Computed values

crystal; symmetry; functional; result
hexagonal intermetallic MgNi3Ga2; #191; r²SCAN; "states at the Fermi level per eV per atom of its element (Ni 3d) 0.30; states at the Fermi level per eV per atom of its element (Ga 4s) 0.031; states at the Fermi level per eV per atom of its element (Ga 4p) 0.29"
CaPt6B3; Cm; r²SCAN; "states at the Fermi level per eV per atom of its element (Ca 3d) 0.11; states at the Fermi level per eV per atom of its element (Pt 5d) 0.22; states at the Fermi level per eV per atom of its element (B 2p) 0.29"
tetragonal intermetallic Nb2MoCu; #123; r²SCAN; "states at the Fermi level per eV per atom of its element (Nb 4d) 1.14; states at the Fermi level per eV per atom of its element (Mo 4d) 0.49; states at the Fermi level per eV per atom of its element (Cu 3d) 0.26"
TiAs2Te6; C2/m; r2SCAN+rVV10; "states at the Fermi level per eV per atom of its element (Ti 3d) 0.45; states at the Fermi level per eV per atom of its element (As 4s) 0.096; states at the Fermi level per eV per atom of its element (As 4p) 0.086; states at the Fermi level per eV per atom of its element (Te 5s) 0.008; states at the Fermi level per eV per atom of its element (Te 5p) 0.52"